Calculated properties

Q: What does r2SCAN meta-GGA give for Cs3(B12H12)Cl (R-3m) (300 K)?
A: The volumetric heat capacity at constant volume is 1.35 MJ/(m³ K) and the heat-capacity-weighted anharmonic phonon linewidth as a percentage of frequency is 3.2.